DFT results

## ZnFe (101) (space group P4/mmm)
the study of adsorption in BEEF-vdW (on RPBE's structures) results
standard deviation σ_BEEF of the binding energy of adsorbed COOH: 0.19 eV
Bayesian error estimate σ for the difference in COOH and HCOO adsorption energies (BEEF-vdW): 0.19 eV
standard deviation σ_BEEF of the binding energy of adsorbed HCOO: 0.26 eV